rhombohedral HgCd4STe4 (space group R3m, No. 160), (0001) in-plane biaxial strain of +1.6% by MACE-MPA-0 (machine-learned potential) -> atomic volume 35.4 Å3/atom
orthorhombic Ba4RhSbO8 (space group Cmmm, No. 65), Er_Ba, most favourable growth environment for this defect, position 4i, (x, y, z) = (0, 0.35, 0) by r²SCAN with HSE06 band edges (remark: further charges may be stable) -> E_form (EF at midgap) 2.47 eV
Ba2HfS4 (space group I4/mmm) by PBEsol -> atomic volume 26.7 Å3/atom
tetragonal LaSnSb2 (space group P4/nmm, No. 129) by r²SCAN+rVV10 -> unscreened plasma frequency 4.91 eV, RMS Fermi velocity 6.77 ×10⁵ m/s, resistivity–mean free path product (ρλ) 15.8 ×10⁻¹⁶ Ω m², ħω_p,min 2.98 eV, plasma frequency along the direction where it is highest 5.63 eV, ρλ product along the best axis 12.8 ×10⁻¹⁶ Ω m²